CsCl-type LuAu was studied in DFT-r2SCAN, where its cell volume V equals 43.00 Å³, its number of formula units Z equals 1 and its volume per atom equals 21.50 Å³.

Within r2SCAN+D3(BJ), LaHSe2 (P21/m) is found to have a cell volume V (8 atoms) of 197.5 Å³.

Within DFT-PBEsol, FeCd13 (C2/m) is found to have a cell volume V (Z = 2) of 558.3 Å³.

La2Ir3PdSn4 (P-4m2) was studied in DFT-r2SCAN, where its cell volume V equals 222.2 Å³, its number of atoms in the cell equals 10 and its volume per atom equals 22.22 Å³.